Ba3WP4 (Pbca) by r²SCAN+rVV10 -> energy separation between the two highest valence bands 0.00 eV
GaAl3As2Bi2 (P3m1) by PET-MAD-S 1.6 (machine-learned potential) -> c44 25.50 GPa, VRH Poisson's ratio 0.265, longitudinal wave velocity of the polycrystalline aggregate 4.105 km s⁻¹, speed of sound (shear waves, polycrystal) 2.321 km s⁻¹, Debye temperature from elastic constants 254.7 K
In3Ga3SSe5, Zn on the Ga site (ZnGa) (next to 1 In, 2 S and 1 Se) in a sheet, 1-in-9 replacement by DFT-HSE06 (remark: doubtful) -> ionization potential 6.21 eV
CeSi (Pnma) by DFT-r2SCAN -> mean Bader atomic volume of cerium 24.0 Å³, mean Bader atomic volume of silicon 24.9 Å³